Li2LuAg (Fm-3m) by DFT-r2SCAN => ΔEf 0.07 eV atom⁻¹
Pt3NiSi4 (Cm) by DFT-r2SCAN => atomic volume 14.3 Å^3/atom
Na3PaTe4 (I-43m) by DFT-HSE06 => calculated min. direct gap 1.43 eV
ZrVB4 (Immm) by DFT-PBEsol => mean V–neighbor distance (12 nearest neighbors) 2.414 angstrom